DFT results

With r2SCAN, we obtain for the Ta$_{\mathrm{Hf}}$-Zr$_{\mathrm{Hf}}$ associate in ferroelectric orthorhombic HfO$_{2}$ (remark: some electrons of Ta_Hf(-3) may be the host's own) a binding energy (isolated defects minus complex) for Ta$_{\mathrm{Hf}}^{3-}$ + Zr$_{\mathrm{Hf}}^{0}$ → (Ta$_{\mathrm{Hf}}$-Zr$_{\mathrm{Hf}}$)$^{3-}$ of 0.15 eV.
With PBE0, we obtain for Ca on Ga's site next to interstitial Li in beta-Ga2O3 (C2/m) a binding energy (isolated defects minus complex) for Ca$_{\mathrm{Ga}}^{0}$ + Li$_{\mathrm{i}}^{1+}$ → (Ca$_{\mathrm{Ga}}$-Li$_{\mathrm{i}}$)$^{1+}$ of 0.31 eV and a binding energy (isolated defects minus complex) for Ca$_{\mathrm{Ga}}^{1-}$ + Li$_{\mathrm{i}}^{1+}$ → (Ca$_{\mathrm{Ga}}$-Li$_{\mathrm{i}}$)$^{0}$ of 0.58 eV.